Simulation summary

hybrid DFT (HSE06) predicts that electrons trapped by the film itself in Sn0.3333O0.6667 glass (site average) (remark: this method missed its lab check; a learned potential made the glass; only 1 of 6 sites gave a value) has a vertical transition level (-2 → -1) relative to the valence band maximum of 1.86 eV and an Ec − E_vert(-2→-1) of 0.44 eV.